Computed values

When bismuth copper sulfide (BiCuS) (space group Pnma) is calculated with r2SCAN meta-GGA, the Re(ε) at 633 nm is 12 and the imaginary dielectric function ε2(633 nm) is 14. When lanthanum platinum aluminum germanide (La2Pt4Al3Ge) (space group P-4m2) is calculated with r2SCAN meta-GGA, the mean net atomic charge of La from Bader analysis is 1.64 e, the mean net atomic charge of Pt from Bader analysis is -2.23 e, the mean net atomic charge of Al from Bader analysis is 1.83 e and the mean net atomic charge of Ge from Bader analysis is 0.13 e. We ran HSE06 hybrid DFT on Sr4In6O12Te (space group I-43m) and found that its volume is 23 Å³ per atom. When Ag4CdGe2S7 (space group Cc) is calculated with r2SCAN + spin-orbit coupling (remark: The undoped crystal's own electrons and holes change the coefficient by 10 μV/K or more up to 10¹⁸ per cm³ at 900 K, and the second set's often at heavier doping and lower temperature too. Those values hang on the gap, and on giving electrons and holes the same relaxation time. r2SCAN usually makes a gap too narrow. HSE06 gives these bands a gap of 1.85 eV), the largest principal value of the undoped σ/τ tensor at 900 K is 0.0096 ×10¹⁸ per Ω m s, the undoped conductivity-to-relaxation-time ratio in the second most conductive principal direction at 900 K is 0.0079 ×10¹⁸ per Ω m s and the electrical conductivity divided by relaxation time (undoped, third-best conducting axis, 900 K) is 0.0076 ×10¹⁸ per Ω m s. When C18H16N4O2S (space group P1) is calculated with r2SCAN+rVV10, the EFG tensor eigenvalue Vzz for S is 15.6 ×10²¹ V/m², the sulfur electric field gradient (EFG) asymmetry parameter is 0.48, the magnitude of the S quadrupole coupling constant is 26.2 MHz and the frequency of the uppermost S NQR line is 13.6 MHz. When AlGaN2 (space group P3m1) is calculated with LAK, the hole conductivity effective mass (directional harmonic mean) is 0.737 m₀. When CaSi(BO3)2 (space group R-3) is calculated with r2SCAN meta-GGA, the maximum polar-mode LO frequency ωLO is 1439 cm^-1. We ran r2SCAN+rVV10 on cubic MgAu(110) on a cubic CaO(100) substrate (remark: this method failed a lab check: work of separation) and found that its interface separation energy is 0.722 J m⁻².